When BiIn₂Cu₆Sb (P-6m2) is calculated with LDA, the cell volume (Z = 1) is 168.5 Å³.
When HoHBr₂ (P6₃/mmc) is calculated with rev-vdW-DF2, the unit cell volume is 173.1 Å³ and the number of atoms in the cell is 8.
We ran PBE on isoferroplatinum (Pt₃Fe) (remark: not the ground state) and found that its conventional cell volume (Z = 1) is 59.71 Å³.
We ran r2SCAN+rVV10 on Ru₃YP₄ (Cmcm) and found that its cell volume V (32 atoms) is 498.6 Å³.
We ran PBE on Al₂Ga₄N₅As (P3m1) and found that its cell volume (Z = 1) is 164.4 Å³.
We ran rSCAN on CoSc₃Hf₃Sb₂ (P-62m) and found that its volume of the unit cell (Z = 1) is 190.6 Å³ and its volume per atom is 21.18 Å³.
When Sn₄CuAu₃ (C2/m) is calculated with SevenNet-0 (machine-learned potential), the cell volume V is 362.6 Å³ and the number of formula units Z is 2.
We ran PBEsol on PtNiCoSc₃ (I4/mmm) and found that its volume of the unit cell (24 atoms) is 378.9 Å³.
When GaMgY (P-62m) is calculated with r2SCAN, the cell volume V (Z = 3) is 202.4 Å³.
When NbTaN₂ (Pmm2) is calculated with PBE, the cell volume is 43.75 Å³, the number of formula units Z is 1 and the volume per atom is 10.94 Å³.
We ran r2SCAN on SiO2 (I-42d) and found that its unit cell volume (12 atoms) is 179.2 Å³ and its volume per atom is 14.93 Å³.
We ran PBEsol on HCdOCl (P6₃mc) and found that its cell volume (Z = 2) is 118.3 Å³ and its volume per atom is 14.79 Å³.
We ran PBE+D3(BJ) on ZrHfO₄ (P-3m1) and found that its volume of the unit cell (12 atoms) is 168.1 Å³.
When PtCu₂Ag (P-6m2) is calculated with mBEEF, the volume of the unit cell is 55.20 Å³ and the number of formula units Z is 1.
When BaRhIrSb2 (I-4m2) is calculated with r2SCAN+rVV10, the unit cell volume (Z = 2) is 245.0 Å³.
We ran PBEsol on V12ReOs3 (Pm-3m) and found that its cell volume is 209.0 Å³ and its number of formula units Z is 1.